First-principles data

formula; space group; method; result
GaRhCoTa; F-43m; DFT-r2SCAN; "plasma frequency ω_p 1.44 eV; rms Fermi velocity ⟨v_F²⟩^(1/2) 2.75 ×10⁵ m/s; ρλ 65.9 ×10⁻¹⁶ Ω m²; transport spin polarisation 100 %"
Sc2ZrNiAg2Al3; Amm2; DFT-r2SCAN; "plasma frequency ω_p 3.37 eV; rms Fermi velocity ⟨v_F²⟩^(1/2) 3.62 ×10⁵ m/s; ρλ 16.4 ×10⁻¹⁶ Ω m²; smallest intraband plasma frequency 2.73 eV; largest principal value of ω_p 4.16 eV; ρλ along the most favorable axis 10.0 ×10⁻¹⁶ Ω m²"